{"formula": "BiSbO3", "sg": "Pnnm", "xc": "HSE06", "computed bandgap energy [eV]": 3.80}